Calculated properties

| Formula | Symmetry | Method | Result |
|---|---|---|---|
| Sr2Ta2O7 | Cmcm | DFT-r2SCAN | shear modulus 77 GPa; Young's modulus 195 GPa |
| hexagonal calcium gallium germanide CaGaGe | P63/mmc | DFT-PBEsol | shear modulus 36 GPa; Young's modulus 88 GPa |
| rhombohedral SiI3 | R-3 | r2SCAN+rVV10 | shear modulus 5.8 GPa; Young's modulus 14.3 GPa; Poisson ratio 0.23; density 4.15 g/cm³; hydrostatic bulk modulus 8.8 GPa; universal anisotropy index 0.67 |
| rhombohedral Ca-Ag-Au-In compound Ca4Ag2AuIn | R-3m | DFT-r2SCAN | shear modulus 22.2 GPa; Young's modulus 57.1 GPa; Poisson ratio 0.29; density 5.63 g/cm³; hydrostatic bulk modulus 44.4 GPa; universal anisotropy index 0.27 |